Simulation summary

NaSe in P6_3/mmc, #194
functional: DFT-LDA
unit cell volume: 188.6 Å³
number of atoms in the cell: 8

ordered Mg0.8Zn0.2Se in R-3m, #166
functional: DFT (PBEsol)
unit cell volume (hexagonal axes, 30 atoms): 595.5 Å³
volume per atom: 19.85 Å³

Ba2SnO2Se2 in P2_1/m, #11
functional: DFT (PBEsol)
unit cell volume (14 atoms): 334.0 Å³

MoWO6 in P-1, #2
functional: r2SCAN meta-GGA
unit cell volume: 211.4 Å³
number of formula units Z: 2

ZnSn2HgSe4 in P2/m
functional: DFT (PBEsol)
unit cell volume: 186.2 Å³
number of atoms in the cell: 8
volume per atom: 23.28 Å³

VSi2 in Fddd, #70
functional: PET-MAD-S 1.6 (machine-learned potential)
unit cell volume: 297.0 Å³
number of formula units Z: 8

Cs2HgBr in Cmcm, #63
functional: HSE06 hybrid DFT
unit cell volume (16 atoms): 849.2 Å³

HfScCoNi in Amm2, #38
functional: r2SCAN+rVV10
unit cell volume (8 atoms): 124.9 Å³